Simulation summary

DFT-r2SCAN run on tetragonal In₂AlSe₄ (#113) finished: mass density = 4.687 g cm⁻³, mean distance to the closest neighbouring atom = 2.565 Å, a-axis length = 5.647 Å, c-axis length = 12.72 Å
SevenNet-0 (machine-learned potential) run on Cu2HgSnSe2S2 (Fmm2) finished: cell volume per atom = 23.7 Å3/atom
DFT-HSE06 run on Ba3GeO5 (I4/mcm) finished: calculated direct band gap = 4.55 eV, calculated band-gap energy (incl. SOC) = 4.53 eV
r2SCAN+rVV10 run on cubic InSn₂Bi (#225) finished: E_form = 0.16 eV atom⁻¹
DFT-r2SCAN run on FeNiRhZn (F-43m) finished: Fe 3d PDOS per atom integrated over occupied states = 6.5, band center ε_3d − E_F of occupied Fe states = -4.00 eV, Ni 3d PDOS per atom integrated over occupied states = 8.9, band center ε_3d − E_F of occupied Ni states = -2.50 eV, Rh 4d PDOS per atom integrated over occupied states = 8.6, band center ε_4d − E_F of occupied Rh states = -3.18 eV
DFT-r2SCAN run on cubic ordered Ga₀.₇₅Al₀.₂₅N (#215), (001) in-plane biaxial strain of +1.6% finished: cell volume per atom = 11.3 Å3/atom
r2SCAN+U run on monoclinic CrSnO₄ (#12), evaluated at temperature T = 300 K finished: lattice contribution to the thermal conductivity along a within one grain of size 100 nm = 11 W/mK, b-axis lattice thermal conductivity of a single 100 nm grain = 15 W/mK, κ_L ∥ c (within one 100 nm grain) = 22 W/mK
DFT-r2SCAN run on TaRu (P2/m) finished: compression modulus = 270 GPa
r2SCAN with HSE06 band edges run on hexagonal InAlO₃ (#194), O self-interstitial, in the growth limit that most favours this defect (remark: further charges may be stable) finished: ΔH_f (E_F = E_VBM + E_g/2) = 3.35 eV
r2SCAN+rVV10 run on PtCoO₂ (0001)/SiGe (110), fit 2 finished: shortest interatomic distance across the interface = 2.21 Å, dipole-induced potential shift at the interface = 0.648 eV
DFT-r2SCAN run on tetragonal LaMgNiSn₂ (#129), (100) slab, outermost layer LaMgNiSn₂, subsurface LaMgNiSn₂ finished: E_vac − E_F = 3.96 eV
DFT-r2SCAN run on hexagonal Mg₂RuSi (#194) finished: average Bader volume of Mg = 6.5 Å3, average Bader volume of Ru = 34.1 Å3, average Bader volume of Si = 20.1 Å3
r2SCAN shifted to the HSE06 gap run on rhombohedral Li₂TaSbO₆ (#146) finished: energy at which direct absorption first reaches 1 per micrometre = 5.34 eV, calculated energy difference ΔE (absorption onset minus band gap) = 0.43 eV, energy at which direct absorption first reaches 10 per micrometre = 5.62 eV, α_direct at λ = 589 nm = 0.00 per μm, limiting efficiency of a 0.5-micrometre-thick solar cell based on the direct absorption spectrum = 0.0 %
DFT-r2SCAN run on tetragonal MgTiN₂ (#141) finished: hull distance = 38 meV/atom, cohesive energy E_c = 5.52 eV atom⁻¹, mass density = 4.29 g cm⁻³
DFT-r2SCAN run on Y5Fe2Zn (I4/mcm) finished: Fe–Fe nearest-neighbor distance = 2.28 Å, closest Y–Fe contact distance = 3.00 Å, closest Y–Zn contact distance = 3.15 Å
DFT-HSE06 run on orthorhombic Zr₂WO₄(PO₄)₂ (#60), Al substituting for Zr (remark: further charges may be stable) finished: (0/-1) level relative to the valence band maximum = 1.00 eV, (0/-1) level's depth below the conduction band minimum = 4.27 eV
r2SCAN+U run on Magnéli phase W₁₀O₂₉ finished: bulk modulus = 168 GPa
DFT-r2SCAN run on ScRh2In (Fm-3m) finished: average Bader volume of Sc = 9.8 Å3, average Bader volume of Rh = 19.8 Å3, average Bader volume of In = 15.9 Å3
DFT-r2SCAN run on orthorhombic Y₃NiAl (#62) finished: average Bader volume of Y = 22.6 Å3, average Bader volume of Ni = 28.2 Å3, average Bader volume of Al = 26.7 Å3
DFT-r2SCAN run on monoclinic Li(H₂SeO₃)(HSeO₃) (#7) finished: RMS atomic displacement (Se, a axis, 298 K) = 0.111 Å, u_rms(Se) along b at 298 K = 0.104 Å, rms displacement of Se along c at 298 K = 0.103 Å, RMS atomic displacement (O, a axis, 298 K) = 0.133 Å, u_rms(O) along b at 298 K = 0.137 Å, rms displacement of O along c at 298 K = 0.124 Å
r2SCAN+rVV10 run on cubic GePo (#198) finished: cell volume per atom = 29.1 Å3/atom
r2SCAN+rVV10 run on rhombohedral PtIrTe₃ (#166) finished: mass density = 10.78 g cm⁻³, energy relative to competing phases = 50 meV/atom, cohesive energy E_c = 4.57 eV atom⁻¹, electronic DOS g(E_F) = 0.53 per eV per atom
DFT-r2SCAN run on monoclinic Sc₄AsSe₂S (#10) finished: mean net atomic charge of Sc from Bader analysis = 1.62 e, mean net atomic charge of As from Bader analysis = -1.88 e, mean net atomic charge of Se from Bader analysis = -1.46 e, mean net atomic charge of S from Bader analysis = -1.69 e
DFT-r2SCAN run on trigonal La₆Ge₂VS₁₄ (#143) finished: bulk modulus divided by modulus of rigidity = 1.89, v_l = 4.91 km/s, shear sound velocity = 2.73 km/s, average sound velocity = 3.04 km/s, Debye temp. = 316 K, lower limit of lattice thermal conductivity = 0.70 W/mK
DFT-r2SCAN run on LaRu2IrB2 (Cmmm) finished: compression modulus = 232 GPa
DFT-r2SCAN run on tetragonal Mn₅Co₄Ru (#123) finished: Re ε_r at 633 nm wavelength = 7.3, optical dielectric constant (imaginary part, 633 nm) = 17
r2SCAN+rVV10 run on K5CuPoO2 (P4/mmm), at 300 K finished: frequency at which the normalised accumulated lattice thermal conductivity reaches 50% = 36 1/cm, frequency at which the normalised accumulated lattice thermal conductivity reaches 90% = 118 1/cm
DD-RSH-CAM run on rhombohedral CdAl₄As₄Se (#160), C substituting for As, 3a (0, 0, 0.85) finished: (0/-1) level relative to the valence band maximum = 0.09 eV, (0/-1) level's depth below the conduction band minimum = 2.33 eV
r2SCAN+rVV10 run on AgGaGe2Se6 (Cc) finished: hull distance = 18 meV/atom, cohesive energy E_c = 3.43 eV atom⁻¹, mass density = 5.02 g cm⁻³; vs observed: AgGaGe2Se6 (orthorhombic γ-phase, Fdd2): density 4.9592 g/cm³ (calculated from X-ray cell)
DFT-r2SCAN run on triclinic Ba₂LaRuO₆ (#2), (100)-plane biaxial strain: +1%, cell clamped out of plane (remark: not the ground state; without LO-TO splitting) finished: ω_max(Γ) = 721 1/cm
DFT-r2SCAN run on tetragonal CoRh₅Ir₂ (#139) finished: calculated band-gap energy = 0.00 eV
r2SCAN+U run on trigonal CsNp(PO₄)₂ (#147) finished: net magnetization = 0.11 T